DFT results

Within PBEsol+U, orthorhombic Sr$_3$Cu$_2$O$_5$ (Immm, orthorhombic) is found to have a ν of the strongest IR band of 525 1/cm, an infrared intensity I$_{IR}$ of the strongest IR-active phonon of 1328 km/mol, a total integrated IR intensity of 5794 km/mol and a largest ω$_{LO}$ among the polar modes of 569 1/cm. trigonal Bi$_2$In$_4$S$_9$ (P$\bar{3}$c1, trigonal) was studied in r2SCAN meta-GGA, where its ν of the strongest IR band equals 199 1/cm, its infrared intensity I$_{IR}$ of the strongest IR-active phonon equals 3848 km/mol, its total integrated IR intensity equals 10484 km/mol and its largest ω$_{LO}$ among the polar modes equals 313 1/cm. Ag2Mg3F8 (C2/m) was studied in r2SCAN meta-GGA, where its ν of the strongest IR band equals 418 1/cm, its infrared intensity I$_{IR}$ of the strongest IR-active phonon equals 692 km/mol, its total integrated IR intensity equals 3030 km/mol and its largest ω$_{LO}$ among the polar modes equals 575 1/cm. Within r2SCAN+U and HSE06, rhombohedral Ni$_2$InSbO$_6$ (R3, rhombohedral) is found to have a ν of the strongest IR band of 417 1/cm, an infrared intensity I$_{IR}$ of the strongest IR-active phonon of 1432 km/mol, a total integrated IR intensity of 6097 km/mol and a largest ω$_{LO}$ among the polar modes of 699 1/cm. Mg2Si2As3P (C2) was studied in r2SCAN meta-GGA, where its ν of the strongest IR band equals 452 1/cm, its infrared intensity I$_{IR}$ of the strongest IR-active phonon equals 582 km/mol, its total integrated IR intensity equals 2914 km/mol and its largest ω$_{LO}$ among the polar modes equals 475 1/cm. Within r2SCAN and PBEsol+U, orthorhombic BaDy$_2$CuO$_5$ (Pnma, orthorhombic) is found to have a ν of the strongest IR band of 268 1/cm, an infrared intensity I$_{IR}$ of the strongest IR-active phonon of 1072 km/mol, a total integrated IR intensity of 6505 km/mol and a largest ω$_{LO}$ among the polar modes of 610 1/cm. Within r2SCAN meta-GGA, rhombohedral MgZnO$_2$ (R$\bar{3}$m, rhombohedral) is found to have a ν of the strongest IR band of 356 1/cm, an infrared intensity I$_{IR}$ of the strongest IR-active phonon of 1431 km/mol, a total integrated IR intensity of 2491 km/mol and a largest ω$_{LO}$ among the polar modes of 657 1/cm. rhombohedral Sr$_3$NiPtO$_6$ (R$\bar{3}$c, rhombohedral) was studied in r2SCAN+U and HSE06, where its ν of the strongest IR band equals 570 1/cm, its infrared intensity I$_{IR}$ of the strongest IR-active phonon equals 1509 km/mol, its total integrated IR intensity equals 6056 km/mol and its largest ω$_{LO}$ among the polar modes equals 648 1/cm. Within r2SCAN+U and HSE06, olivine-type lithium cobalt arsenate is found to have a ν of the strongest IR band of 746 1/cm, an infrared intensity I$_{IR}$ of the strongest IR-active phonon of 564 km/mol, a total integrated IR intensity of 3545 km/mol and a largest ω$_{LO}$ among the polar modes of 907 1/cm. Within r2SCAN meta-GGA, rhombohedral Li$_7$NbO$_6$ (R3, rhombohedral) is found to have a ν of the strongest IR band of 304 1/cm, an infrared intensity I$_{IR}$ of the strongest IR-active phonon of 2036 km/mol, a total integrated IR intensity of 10259 km/mol and a largest ω$_{LO}$ among the polar modes of 798 1/cm. Within r2SCAN meta-GGA, monoclinic MoTe$_2$O$_7$ (P2$_1$/c, monoclinic) is found to have a ν of the strongest IR band of 605 1/cm, an infrared intensity I$_{IR}$ of the strongest IR-active phonon of 1236 km/mol, a total integrated IR intensity of 10207 km/mol and a largest ω$_{LO}$ among the polar modes of 950 1/cm. trigonal BaCaFe$_4$O$_8$ (P$\bar{3}$1m, trigonal) was studied in PBEsol+U, where its ν of the strongest IR band equals 592 1/cm, its infrared intensity I$_{IR}$ of the strongest IR-active phonon equals 3213 km/mol, its total integrated IR intensity equals 8787 km/mol and its largest ω$_{LO}$ among the polar modes equals 809 1/cm. Within r2SCAN meta-GGA, tetragonal MgZrPt$_2$Sb$_2$ (I$\bar{4}$2d, tetragonal) is found to have a ν of the strongest IR band of 209 1/cm, an infrared intensity I$_{IR}$ of the strongest IR-active phonon of 256 km/mol, a total integrated IR intensity of 1021 km/mol and a largest ω$_{LO}$ among the polar modes of 244 1/cm. orthorhombic Cs$_2$PbO$_3$ (Cmcm, orthorhombic) was studied in r2SCAN meta-GGA, where its ν of the strongest IR band equals 364 1/cm, its infrared intensity I$_{IR}$ of the strongest IR-active phonon equals 794 km/mol, its total integrated IR intensity equals 2727 km/mol and its largest ω$_{LO}$ among the polar modes equals 602 1/cm. Within r2SCAN meta-GGA, triclinic ZnInF$_4$ (P1, triclinic) is found to have a ν of the strongest IR band of 418 1/cm, an infrared intensity I$_{IR}$ of the strongest IR-active phonon of 166 km/mol, a total integrated IR intensity of 1746 km/mol and a largest ω$_{LO}$ among the polar modes of 542 1/cm. Ba2CrNbS6 (C2/m) was studied in r2SCAN and HSE06, where its ν of the strongest IR band equals 138 1/cm, its infrared intensity I$_{IR}$ of the strongest IR-active phonon equals 1756 km/mol, its total integrated IR intensity equals 10351 km/mol and its largest ω$_{LO}$ among the polar modes equals 405 1/cm.